[r2SCAN] Ag2GaBO4 in I-4 (remark: signs depend on the cell's orientation): ionic part of the EO coefficient r63 = 1.56 pm/V, ionic part of the EO coefficient r41 = 0.63 pm/V, ionic part of the EO coefficient r13 = 0.81 pm/V, ionic part of the EO coefficient r51 = 0.38 pm/V
[r2SCAN] YAs3O9 in Cc (remark: signs depend on the cell's orientation): ionic part of the EO coefficient r42 = -0.82 pm/V, ionic part of the EO coefficient r23 = -0.81 pm/V, ionic part of the EO coefficient r33 = 0.65 pm/V, ionic part of the EO coefficient r11 = -0.53 pm/V, ionic part of the EO coefficient r13 = 0.64 pm/V, ionic part of the EO coefficient r62 = 0.39 pm/V
[r2SCAN and r2SCAN+rVV10] Cd3BeSe4 in P-43m, #215 (remark: signs depend on the cell's orientation): ionic part of the EO coefficient r41 = -0.81 pm/V
[r2SCAN] CuGaSeS in Cc, #9 (remark: signs depend on the cell's orientation): ionic part of the EO coefficient r51 = 0.74 pm/V, ionic part of the EO coefficient r13 = 0.59 pm/V, ionic part of the EO coefficient r42 = -0.73 pm/V, ionic part of the EO coefficient r23 = -0.64 pm/V, ionic part of the EO coefficient r53 = 0.09 pm/V, ionic part of the EO coefficient r31 = -0.22 pm/V
[r2SCAN] InNb3O9 in P21, #4 (remark: signs depend on the cell's orientation): ionic part of the EO coefficient r22 = 14.3 pm/V, ionic part of the EO coefficient r43 = -6.49 pm/V, ionic part of the EO coefficient r12 = 4.73 pm/V, ionic part of the EO coefficient r32 = 3.10 pm/V, ionic part of the EO coefficient r61 = -1.50 pm/V, ionic part of the EO coefficient r63 = -1.28 pm/V
[r2SCAN] Sc3BO6 in Cmc21, #36 (remark: signs depend on the cell's orientation): ionic part of the EO coefficient r23 = -1.77 pm/V, ionic part of the EO coefficient r13 = -0.87 pm/V, ionic part of the EO coefficient r42 = -0.53 pm/V, ionic part of the EO coefficient r51 = -0.47 pm/V, ionic part of the EO coefficient r33 = -0.07 pm/V
[r2SCAN and r2SCAN+rVV10] Sr2MgBiP in Cmc21 (remark: signs depend on the cell's orientation): ionic part of the EO coefficient r23 = 1.63 pm/V, ionic part of the EO coefficient r42 = 0.73 pm/V, ionic part of the EO coefficient r51 = -0.26 pm/V, ionic part of the EO coefficient r33 = -0.50 pm/V, ionic part of the EO coefficient r13 = 0.69 pm/V
[r2SCAN and r2SCAN+rVV10] ordered AlSb0.5As0.5 in P-4m2, #115 (remark: signs depend on the cell's orientation): ionic part of the EO coefficient r13 = 0.66 pm/V, ionic part of the EO coefficient r51 = 0.74 pm/V
[r2SCAN] Zn2Al2S5 in P21, #4 (remark: signs depend on the cell's orientation): ionic part of the EO coefficient r22 = 0.00 pm/V, ionic part of the EO coefficient r32 = -0.24 pm/V, ionic part of the EO coefficient r12 = -0.20 pm/V, ionic part of the EO coefficient r43 = -0.15 pm/V, ionic part of the EO coefficient r61 = -0.11 pm/V, ionic part of the EO coefficient r41 = 0.05 pm/V
[r2SCAN] CaMg2WO6 in R3, #146 (remark: signs depend on the cell's orientation): ionic part of the EO coefficient r33 = -6.28 pm/V, ionic part of the EO coefficient r22 = 1.70 pm/V, ionic part of the EO coefficient r13 = -0.93 pm/V, ionic part of the EO coefficient r51 = -0.67 pm/V, ionic part of the EO coefficient r11 = -0.51 pm/V, ionic part of the EO coefficient r41 = -0.20 pm/V